Within r²SCAN+rVV10, helium (He) (space group Fm-3m, #225) is found to have a volume per atom of 66 Å3/atom.
the Ta-Mo-W-Co compound Ta10MoWCo8 (space group I4/mmm, #139) was studied in GGA-PBEsol, where its volume per atom equals 14 Å3/atom.
Within vdW-DF2, a (110) film of Ag3CuAl2 (about 9 Å thick (on the ordered crystal's own axes)) (remark: doubtful) is found to have a DOS within ~0.2 eV of EF of 0.321 states/eV per atom.
Ag2CdGeTe4 (space group I-42m) was studied in r²SCAN+rVV10, where its volume per atom equals 32 Å3/atom.
the Sr-Ir-Zn-Sn compound SrIrZnSn2 (space group P4/nmm, #129) was studied in r2SCAN meta-GGA, where its zz component of the Sr electric-field-gradient tensor in its principal axis system equals 4.53 ×10²¹ V/m², its electric field gradient asymmetry η at the strontium nucleus equals 0.00, its magnitude of CQ(Sr) equals 33.4 MHz, its highest Sr NQR frequency equals 5.56 MHz, its zz component of the Zn electric-field-gradient tensor in its principal axis system equals -2.77 ×10²¹ V/m² and its electric field gradient asymmetry η at the zinc nucleus equals 0.00.
Within r2SCAN meta-GGA, the La-Au-Al compound LaAu6Al3 (space group P1, #1) is found to have a stiffness matrix element C11 of 172 GPa, a stiffness matrix element C12 of 80.6 GPa, a stiffness matrix element C13 of 90.0 GPa, a stiffness matrix element C22 of 144 GPa, a stiffness matrix element C23 of 82.7 GPa and a stiffness matrix element C33 of 147 GPa.
the Nd-Ir-Zn compound NdIr2Zn9 (space group I4_1/amd, #141) was studied in r2SCAN meta-GGA (remark: 4f moments left out), where its total magnetic moment per atom equals 0.0 μB/atom.
Within r2SCAN meta-GGA, the Ti-Ru compound Ti3Ru (space group Fm-3m, #225) (remark: doubtful: the cells may be in different spin or electronic states, so their differences needn't come from the stated change) is found to have a volume per atom of 15 Å3/atom.
YScCTe (space group P-6m2, #187) was studied in r2SCAN meta-GGA, where its optical reflectivity R at 450 nm equals 28 %, its optical reflectivity R at 550 nm equals 41 %, its optical reflectivity R at 633 nm equals 39 % and its optical reflectivity R at 650 nm equals 39 %.
Within r2SCAN meta-GGA, the Sc-Ni-Ru compound Sc3Ni2Ru (space group P4/mmm, #123) is found to have a resistivity–mean free path product along the worst axis of 12.2 ×10⁻¹⁶ Ω m².
Within r2SCAN meta-GGA, VSiSb (space group P4/nmm, #129) is found to have a volume per atom of 16 Å3/atom.
RbDyMgTe3 (rubidium dysprosium magnesium telluride) (space group Cmcm, #63) was studied in HSE06 hybrid DFT (remark: 4f levels left out), where its calculated VBM–CBM gap equals 2.3 eV.
Within HSE06 hybrid DFT, Li2MnSnBr6 (lithium manganese tin bromide) (space group R3, #146) is found to have a calculated VBM–CBM gap of 3.7 eV.
the Ca-Pt-Zn compound CaPtZn2 (space group P4/mmm, #123) was studied in GGA-PBEsol (remark: without LO-TO splitting), where its highest Γ-point phonon frequency equals 262 1/cm.
the Ca-Pt-Ga compound Ca4PtGa3 (space group Pmm2, #25) was studied in PBEsol with spin–orbit coupling, where its Tc assuming an effective Coulomb repulsion μ* of 0.10 equals 0.44 K and its Tc assuming an effective Coulomb repulsion μ* of 0.16 equals 0.00 K.
Within r²SCAN+U, FeVAsO6 (space group P42nm) is found to have a bandgap pressure coefficient αP of 3.6 meV/GPa, a calculated slope of Eg versus the natural logarithm of volume of -0.85 eV, a calculated V(∂Eg^dir/∂V) of -0.83 eV, a log-log slope of magnetic moment versus volume of 0.19 and a K of 237 GPa.
Ga5PAsSb3 (space group R3m, #160) (on the lattice of Al5PAsSb3) was studied in GGA-PBEsol, where its calculated VBM–CBM gap equals 0.0 eV.
KYS2 (space group R-3m) was studied in r²SCAN+rVV10 and r²SCAN, where its electron Fröhlich coupling constant equals 1.91, its electron-polaron binding energy Eb equals 75 meV, its polaron mass for electrons equals 0.85 m₀, its hole–LO-phonon Fröhlich coupling αh equals 2.22, its hole polaron binding energy equals 88 meV and its hole effective mass including the polaron correction equals 1.4 m₀.
amorphous Al2Ti2O7/InAs was studied in r²SCAN with hybrid band edges (remark: a learned potential made the glass; this method failed its lab check), where its conduction band offset (Al2Ti2O7 minus InAs) equals 2.378 eV and its valence band offset (barrier for holes from InAs into Al2Ti2O7) equals 2.954 eV.
Within r2SCAN meta-GGA, La6MgGe2S14 (space group P3, #143) is found to have a volume per atom of 24 Å3/atom.
Sr3Al3Si2SbO14 (space group P321, #150) was studied in GGA-PBEsol, where its elastic stiffness c33 equals 211.1 GPa, its elastic stiffness c44 equals 59.12 GPa, its νH equals 0.300, its polycrystalline longitudinal sound velocity equals 6.453 km/s, its shear sound speed (polycrystalline) equals 3.448 km/s and its Debye temperature from elastic wave velocities equals 491.3 K.
Within r²SCAN+rVV10, the (1 1 0) surface plane of Ag2Ga2Te3S (space group C2, #5) (S termination above Ga and, on the other side, Ag termination above Te) is found to have a mean surface energy γ of 0.46 J m-2 and a mean surface stress (fxx + fyy)/2 (tension positive) of -0.1 N/m.
the Ag-Au-In compound Ag5Au6In (space group Immm, #71) was studied in r2SCAN meta-GGA, where its average Bader volume of Ag equals 16.0 Å3, its average Bader volume of Au equals 19.4 Å3 and its average Bader volume of In equals 15.7 Å3.
Within r²SCAN+rVV10, monolayer PtSe2 in contact with Cu (111) is found to have an unrelaxed W_sep of 1.21 J m-2, an interface distance d of 2.31 angstrom, a WF of the contact of 5.07 eV and a change in vacuum level upon adsorption of the 2D material of -0.211 eV.
Within r2SCAN meta-GGA, the Ta-Mn-Ru compound Ta5MnRu4 (space group P4/mmm, #123) is found to have a total magnetic moment per atom of 0.0 μB/atom.
Within r²SCAN0, TbFeO3 (space group Pnma) (remark: in its own antiferromagnetic order; 4f moments left out) is found to have a total magnetic moment per atom of 0.0 μB/atom.
Within r²SCAN with HSE06 band edges, substitutional carbon on the phosphorus site in chalcopyrite BeGeP2 is found to have an acceptor ionization energy (−/0) of 0.06 eV and a (−/0) defect level below the bottom of the conduction band of 1.56 eV.
Within r2SCAN meta-GGA, iron diboride (FeB2) (space group Pnma, #62) is found to have a stiffness matrix element C11 of 637 GPa, a stiffness matrix element C12 of 181 GPa, a stiffness matrix element C13 of 152 GPa, a stiffness matrix element C22 of 774 GPa, a stiffness matrix element C23 of 133 GPa and a stiffness matrix element C33 of 616 GPa.
Within r²SCAN+U, Co2O(PO4) (space group I4_1/amd, #141) is found to have a lattice vibrational free energy at 50 K of 80 meV atom⁻¹, a lattice vibrational free energy at 100 K of 79 meV atom⁻¹, a lattice vibrational free energy at 200 K of 72 meV atom⁻¹, a lattice vibrational free energy at 298 K of 57 meV atom⁻¹, a lattice vibrational free energy at 600 K of -21 meV atom⁻¹ and a lattice vibrational free energy at 1000 K of -177 meV atom⁻¹.
Within r2SCAN meta-GGA, the Mg-Cu-Au compound Mg8CuAu2 (space group C2/m, #12) is found to have a resistivity–mean free path product along the worst axis of 17.3 ×10⁻¹⁶ Ω m².
Within r²SCAN+rVV10, the (0001) surface plane of Ba2Ni2Ge (barium nickel germanide) (space group R-3m, #166) (Ba termination above Ni) is found to have a cleavage energy Ecl of 50.6 meV/Å^2 and a directionally averaged tensile surface stress of -0.3 N/m.
C12H8N2O4 (space group P-1, #2) was studied in HSEsol (remark: doubtful), where its directional harmonic mean hole mass ⟨1/mh*⟩⁻¹ equals 3.501 m₀.